{"formula": "orthorhombic lithium orthothioborate (Li3BS3)", "sg": "No. 62", "case": "substitutional P impurity at the S site, site 4c at 0.3 0.25 0.16", "xc": "r2SCAN with HSE06 band edges", "zero-phonon transition energy for hole capture by the q = -1 defect [eV]": 2.13, "Franck–Condon relaxation energy on hole trapping by the -1 charge state [eV]": 0.77, "mean phonon energy of the q → q + 1 hole-capture transition with q = -1 [meV]": 43, "Huang–Rhys factor S (lower bound, hole capture, q = -1)": 17.9, "classical activation energy for non-radiative capture of a hole by the defect with charge -1 [eV]": 0.60, "PL band maximum ħω_max for radiative capture of a VBM hole in charge state -1 [eV]": 1.36}
{"formula": "rhombohedral intermetallic Ba3Pd2", "sg": "No. 148", "xc": "r²SCAN", "mean Bader charge on barium atoms [e]": 0.98, "mean Bader charge on palladium atoms [e]": -1.46}
{"formula": "Cs2Mg2Po3", "sg": "C2/m", "xc": "r2SCAN+rVV10", "energy above hull (E_hull) [meV/atom]": 45, "E_coh [eV/atom]": 2.78, "calculated density [g/cc]": 5.24, "ΔE_f with SOC [eV/atom]": -0.905}
{"formula": "La4Ga2Si5", "sg": "P2/m", "xc": "r²SCAN", "volume [A^3/atom]": 23}